Simulation summary

Sn2SiSe6 (C2/c) | r²SCAN+rVV10 | unit-cell volume (Z = 4): 1058 Å³
hcp osmium | rev-vdW-DF2 | cell volume V (2 atoms): 28.10 Å³ | volume per atom: 14.05 Å³
CuPt5 (#123) | PBEsol | unit cell volume: 86.65 Å³ | number of formula units Z: 1
La4Te3Tl (#221) | r²SCAN+rVV10 | unit cell volume (Z = 1): 272.1 Å³
AlSbW (#42) | PBE | unit cell volume (12 atoms): 209.0 Å³ | volume per atom: 17.41 Å³
AgCaP (#189) | r2SCAN | volume of the conventional unit cell (9 atoms): 179.5 Å³ | volume per atom: 19.95 Å³
ScTe (Fm-3m) | PBEsol | unit-cell volume: 195.3 Å³ | number of formula units Z: 4 | volume per atom: 24.41 Å³
LaOH (F-43m) | r2SCAN | volume of the unit cell: 181.9 Å³ | number of formula units Z: 4
Ba2HfS4 (#139) | LDA | volume of the unit cell (14 atoms): 365.0 Å³
H6HfNa2 (#189) | r2SCAN | volume of the unit cell (9 atoms): 88.11 Å³ | volume per atom: 9.790 Å³
BrInSeSn (#129) | optB86b-vdW | cell volume V (Z = 2): 247.6 Å³ | volume per atom: 30.95 Å³
BaGe6MgN6O6Pb (#146) | r2SCAN | unit cell volume (hexagonal axes, 63 atoms): 944.7 Å³
HfSnSe3 (Pnma) | r²SCAN+rVV10 | cell volume V (Z = 4): 536.8 Å³
CdCsLiSe2 (#8) | r2SCAN | cell volume V: 1163 Å³ | number of formula units Z: 8
CaLaN4 (#5) | PBEsol | conventional cell volume (12 atoms): 162.4 Å³
BaLaLiO6Te (#216) | r²SCAN+D4 | unit cell volume (Z = 4): 506.1 Å³